First-principles data

Hf2GeSiO8 in I-4m2 by PBE -> conventional cell volume 274.0 Å³, number of formula units Z 2, volume per atom 11.41 Å³
Sm2PdO4 in I4/mmm by r2SCAN -> conventional cell volume 191.0 Å³, number of atoms in the cell 14, volume per atom 13.64 Å³
LaInO3 in P3m1 by SevenNet-0 (machine-learned potential) -> conventional cell volume (5 atoms) 76.11 Å³, volume per atom 15.22 Å³
In5As4P in Imm2 by MACE-MPA-0 (machine-learned potential) -> conventional cell volume (20 atoms) 580.3 Å³
Co2NiAgAl4 in Pmmm by PBEsol -> conventional cell volume (8 atoms) 100.2 Å³
HfTaCN in P4/mmm by LDA -> conventional cell volume 43.80 Å³, number of atoms in the cell 4
ZnMoO4 in P2/c by PBEsol -> conventional cell volume (Z = 2) 129.8 Å³
AgCu2I2Br2 in Cmm2 by GFN1-xTB (tight binding) -> conventional cell volume 439.2 Å³, number of formula units Z 2
Mg2SnSiN4 in I-4 by LDA -> conventional cell volume 191.1 Å³, number of formula units Z 2, volume per atom 11.94 Å³
PrTiGe in P4/nmm by SevenNet-l3i5 (machine-learned potential) -> conventional cell volume 137.9 Å³, number of atoms in the cell 6
NbAg in Cmmm by PBE+rVV10L -> conventional cell volume 69.93 Å³, number of atoms in the cell 4
Hf2TiS6 in C2/m by LDA -> conventional cell volume (18 atoms) 347.1 Å³
Ca3CoC4 in C2/m by r2SCAN -> conventional cell volume (16 atoms) 244.4 Å³, volume per atom 15.27 Å³
MgGaSn in P-1 by r2SCAN -> conventional cell volume 136.0 Å³, number of formula units Z 2
CoCuAl2 in Fm-3m by SevenNet-0 (machine-learned potential) -> conventional cell volume 195.5 Å³, number of formula units Z 4, volume per atom 12.22 Å³
AgCo4 in I4/m by PET-OMat-S (machine-learned potential) -> conventional cell volume (10 atoms) 122.6 Å³